DFT results

r²SCAN+rVV10 predicts that Ac₆S₁₄Si₂Zn in P3 has an average Bader volume of Zn of 14.5 Å3, an average Bader volume of Ac of 24.0 Å3, an average Bader volume of Si of 5.5 Å3 and an average Bader volume of S of 29.4 Å3.